DFT results

Within r2SCAN+rVV10, a hexagonal Ti(101̄0)/rhombohedral AgScO₂(011̄2) stack (remark: this method failed a lab check: work of separation) is found to have an interface separation energy of 3.35 J m⁻².
Within r2SCAN+rVV10, a hexagonal TaS₂(0001)/trigonal HfSe₂(0001) stack (remark: this method failed a lab check: work of separation) is found to have an interface separation energy of 0.300 J m⁻².
Within r2SCAN+rVV10, a cubic RuSi(100)/orthorhombic Si₂CN₄(100) stack is found to have an interface separation energy of 1.62 J m⁻², a smallest cross-interface atomic separation of 1.83 Å and an interface dipole Δ of -0.48 eV.
a hexagonal Ta₄AlC₃(0001)/β-Mg₂Si(111) stack was studied in r2SCAN+rVV10 (remark: this method failed a lab check: work of separation), where its interface separation energy equals 1.96 J m⁻².
Within r2SCAN+rVV10, a hcp Os(101̄1)/monoclinic ScAl₃N₄(010) [wurtzite (11-20)] stack (remark: this method failed a lab check: work of separation) is found to have an interface separation energy of 2.71 J m⁻².
Within r2SCAN+rVV10, a trigonal Te(101̄0)/cubic Ge(100) stack is found to have an interface separation energy of 0.78 J m⁻², a smallest cross-interface atomic separation of 2.61 Å and an interface dipole Δ of -0.14 eV.
a face-centered cubic Ag(111)/cubic PdCu₃(111) stack was studied in r2SCAN+rVV10, where its interface separation energy equals 2.60 J m⁻², its smallest cross-interface atomic separation equals 2.54 Å and its ΔΦ (film relative to the substrate) equals -0.52 eV.
a film of Au(111) on Si-ended V₃Si(111) (A15 type) was studied in r2SCAN+rVV10, where its work of interfacial separation per unit area equals 3.01 J m⁻², its work of adhesion (lesser of the work of separation and twice the metal surface energy) equals 2.45 J m⁻², its contact angle equals 0 deg and its interfacial separation equals 1.71 Å.
an α-W(100)/L12 Ni₃Si(100) stack was studied in r2SCAN+rVV10, where its interface separation energy equals 5.80 J m⁻², its smallest cross-interface atomic separation equals 2.36 Å and its ΔΦ (film relative to the substrate) equals -0.495 eV.
Within r2SCAN+rVV10, a rhombohedral Bi₂Te₃(0001)/trigonal Ge₂Sb₂Te₅(0001) stack is found to have an interface separation energy of 0.33 J m⁻² and a smallest cross-interface atomic separation of 3.92 Å.
an orthorhombic CoB(001)/orthorhombic YAlO₃(110) stack was studied in r2SCAN+rVV10 (remark: this method failed a lab check: work of separation), where its interface separation energy equals 1.67 J m⁻².
P63/mmc VP(10-10) on P63/mmc NbSe2(0001) was studied in r2SCAN+rVV10, where its interface separation energy equals 0.59 J m⁻², its smallest cross-interface atomic separation equals 2.58 Å and its ΔΦ (film relative to the substrate) equals -0.86 eV.
Within r2SCAN+rVV10, a hexagonal ZrB₂(101̄1)/monoclinic As₂Te₃(001) stack (remark: this method failed a lab check: work of separation) is found to have an interface separation energy of 1.92 J m⁻².
a hexagonal Zr(0001)/tetragonal Ta₂B(101) stack was studied in r2SCAN+rVV10, where its interface separation energy equals 4.44 J m⁻², its smallest cross-interface atomic separation equals 2.50 Å and its ΔΦ (film relative to the substrate) equals 0.705 eV.
a cubic BaF₂(110)/tetragonal ZnF₂(110) stack was studied in r2SCAN+rVV10, where its interface separation energy equals 0.514 J m⁻², its smallest cross-interface atomic separation equals 1.98 Å and its interface dipole Δ equals -2.02 eV.
Within r2SCAN+rVV10, Fm-3m Co2MnSi(110) on F-43m SiGe(110) (remark: this method failed a lab check: work of separation) is found to have an interface separation energy of 3.31 J m⁻².
Mg(0001) on Na2O(111) (antifluorite structure) was studied in r2SCAN+rVV10 (remark: this method failed its lab check), where its work of interfacial separation per unit area equals 0.29 J m⁻², its work of adhesion (lesser of the work of separation and twice the metal surface energy) equals 0.29 J m⁻² and its contact angle equals 125 deg.
a cubic ZnS(110)/monoclinic ZrSe₃(001) stack was studied in r2SCAN+rVV10, where its interface separation energy equals 0.337 J m⁻², its smallest cross-interface atomic separation equals 3.02 Å and its interface dipole Δ equals 0.746 eV.
Fd-3m Si(100) on I41/amd TiO2(112) was studied in r2SCAN+rVV10, where its interface separation energy equals 1.35 J m⁻², its smallest cross-interface atomic separation equals 1.67 Å and its interface dipole Δ equals -0.96 eV.
Within r2SCAN+rVV10, a cubic GaAs(110)/tetragonal Si₃Ge(112) [diamond structure (110)] stack is found to have an interface separation work (W_sep) of 2.46 J m⁻², a min. cross-interface atomic distance of 2.37 Å and an interface dipole Δ of -0.23 eV.
P21/m ZrTe3(001) on P63/mmc La(0001) was studied in r2SCAN+rVV10, where its interface separation energy equals 2.09 J m⁻², its smallest cross-interface atomic separation equals 3.22 Å and its ΔΦ (film relative to the substrate) equals 1.43 eV.
a cubic CaSe(100)/half-Heusler DyNiSb(100) stack was studied in r2SCAN+rVV10, where its interface separation energy equals 0.89 J m⁻², its smallest cross-interface atomic separation equals 2.55 Å and its interface dipole Δ equals -1.03 eV.
a cubic SrF₂(110)/cubic CsF(110) stack, fit 3 was studied in r2SCAN+rVV10, where its interface separation energy equals 0.930 J m⁻², its smallest cross-interface atomic separation equals 2.36 Å and its interface dipole Δ equals 0.183 eV.
Within r2SCAN+rVV10, an α-Al(111)/cubic BaNbO₃(111) stack, fit 3 is found to have an interface separation energy of 2.33 J m⁻², a smallest cross-interface atomic separation of 2.67 Å and a ΔΦ (film relative to the substrate) of -0.0481 eV.